Calculated properties

Cu2BeSnS4 (I-42m), Al on Sn's site, in the growth that favours it most / r²SCAN with HSE06 band edges / formation energy with Fermi level at valence band top (charge 0): 0.83 eV / formation energy with Fermi level at valence band top (charge -1): 0.91 eV
Mg2Mo3O8 (P63mc), Mo on Mg's site, site 2b at 1/3 2/3 0.39, in the growth that favours it most / r²SCAN with HSE06 band edges (remark: further charges may be stable) / formation energy with Fermi level at valence band top (charge +3): -1.73 eV / formation energy with Fermi level at valence band top (charge +2): -1.31 eV / formation energy with Fermi level at valence band top (charge +1): -0.60 eV / formation energy with Fermi level at valence band top (charge 0): 1.17 eV
orthorhombic AgInS$_2$, point defect Ag$_{\mathrm{In}}$, defect formation energy minimized over growth conditions / r²SCAN with HSE06 band edges / formation energy with Fermi level at valence band top (charge -1): 1.89 eV / formation energy with Fermi level at valence band top (charge -2): 3.23 eV
CaAgScS3 (P21/m), S vacancy, site 2e at 0.69 0.25 0.96, in the growth that favours it most / r²SCAN with HSE06 band edges (remark: further charges may be stable; From another starting structure this defect rearranged the whole cell, so a lower form exists, its energies are upper limits, and its levels may be wrong) / formation energy with Fermi level at valence band top (charge +2): 0.58 eV / formation energy with Fermi level at valence band top (charge +1): 0.90 eV / formation energy with Fermi level at valence band top (charge 0): 1.04 eV